Crystal	Space group	Functional	Volume [Å³ per atom]
orthorhombic BiTlF₄	Immm	r2SCAN+rVV10	15.8